crystal; space group; system; method; result
SrCaSi; Pnma; element: Sr; a learned potential, harmonic, on a structure that the potential relaxed and DFT didn't; "ω_upper/ω_lower of the lowest phonon gap (MLIP, 1 if none) 1; zero-point energy from a machine-learned potential 28.6 meV atom⁻¹; S_vib (298 K, MLIP) 106.5 J/(mol K); Sr phonon band center (MLIP) 95 cm^-1; 1D u_rms (Sr, 298 K, ML potential) 0.115 Å"
RbYTe4; P4/nbm; element: Rb; a learned potential, harmonic, on a structure that the potential relaxed and DFT didn't; "ω_upper/ω_lower of the lowest phonon gap (MLIP, 1 if none) 1.25; zero-point energy from a machine-learned potential 18.9 meV atom⁻¹; S_vib (298 K, MLIP) 273.6 J/(mol K); Rb phonon band center (MLIP) 71 cm^-1; 1D u_rms (Rb, 298 K, ML potential) 0.150 Å"
sodium tetrafluoroaurate (NaAuF4); P4/mbm; element: Na; a learned potential, harmonic, on a structure that the potential relaxed and DFT didn't; "ω_upper/ω_lower of the lowest phonon gap (MLIP, 1 if none) 1.91; zero-point energy from a machine-learned potential 48.9 meV atom⁻¹; S_vib (298 K, MLIP) 168.6 J/(mol K); Na phonon band center (MLIP) 149 cm^-1; 1D u_rms (Na, 298 K, ML potential) 0.141 Å"
Sr2Pt2Al; Immm; -; a learned potential, harmonic, on a structure that the potential relaxed and DFT didn't; "ω_upper/ω_lower of the lowest phonon gap (MLIP, 1 if none) 1.12; zero-point energy from a machine-learned potential 24.5 meV atom⁻¹; S_vib (298 K, MLIP) 200.5 J/(mol K)"
GeIr2Se2S; P21; element: Ge; a learned potential, harmonic, on a structure that the potential relaxed and DFT didn't; "ω_upper/ω_lower of the lowest phonon gap (MLIP, 1 if none) 1.07; zero-point energy from a machine-learned potential 41.2 meV atom⁻¹; S_vib (298 K, MLIP) 159.6 J/(mol K); Ge phonon band center (MLIP) 222 cm^-1; 1D u_rms (Ge, 298 K, ML potential) 0.058 Å"
Pd2AgH2; I4/mmm; -; a learned potential, harmonic, on a structure that the potential relaxed and DFT didn't; "ω_upper/ω_lower of the lowest phonon gap (MLIP, 1 if none) 1.32; zero-point energy from a machine-learned potential 50.0 meV atom⁻¹; S_vib (298 K, MLIP) 136.0 J/(mol K)"
W3BTe3; P6_3/m; element: Te; a learned potential, harmonic, on a structure that the potential relaxed and DFT didn't; "ω_upper/ω_lower of the lowest phonon gap (MLIP, 1 if none) 1.97; zero-point energy from a machine-learned potential 34.4 meV atom⁻¹; S_vib (298 K, MLIP) 240.1 J/(mol K); Te phonon band center (MLIP) 146 cm^-1; 1D u_rms (Te, 298 K, ML potential) 0.071 Å"
L10 PtZn; -; element: Zn; PET-OMAD, harmonic (on a structure that the potential relaxed and DFT didn't); "ω_upper/ω_lower of the lowest phonon gap (MLIP, 1 if none) 1; zero-point energy from a machine-learned potential 25.4 meV atom⁻¹; S_vib (298 K, MLIP) 75.8 J/(mol K); lattice specific heat C_v at 298 K (harmonic phonons, ML potential) 47.8 J/(mol K); Zn phonon band center (MLIP) 168 cm^-1; 1D u_rms (Zn, 298 K, ML potential) 0.079 Å"
L12 TaCo3; -; -; a learned potential, harmonic, on a structure that the potential relaxed and DFT didn't; "ω_upper/ω_lower of the lowest phonon gap (MLIP, 1 if none) 1; zero-point energy from a machine-learned potential 37.8 meV atom⁻¹; S_vib (298 K, MLIP) 111.2 J/(mol K)"
Sc2Ir5GaSi2; P4/mbm; element: Sc; a learned potential, harmonic, on a structure that the potential relaxed and DFT didn't; "ω_upper/ω_lower of the lowest phonon gap (MLIP, 1 if none) 1.11; zero-point energy from a machine-learned potential 37.2 meV atom⁻¹; S_vib (298 K, MLIP) 318 J/(mol K); Sc phonon band center (MLIP) 215 cm^-1; 1D u_rms (Sc, 298 K, ML potential) 0.077 Å"
CsCuSe; Cmcm; element: Cs; PET-MAD, harmonic (on a structure that the potential relaxed and DFT didn't); "ω_upper/ω_lower of the lowest phonon gap (MLIP, 1 if none) 1.67; zero-point energy from a machine-learned potential 19.7 meV atom⁻¹; S_vib (298 K, MLIP) 146.4 J/(mol K); lattice specific heat C_v at 298 K (harmonic phonons, ML potential) 72.3 J/(mol K); Cs phonon band center (MLIP) 55 cm^-1; 1D u_rms (Cs, 298 K, ML potential) 0.179 Å"
PbGeS3; Cc; -; a learned potential, harmonic, on a structure that the potential relaxed and DFT didn't; "ω_upper/ω_lower of the lowest phonon gap (MLIP, 1 if none) 1.17; zero-point energy from a machine-learned potential 37.5 meV atom⁻¹; S_vib (298 K, MLIP) 174.0 J/(mol K)"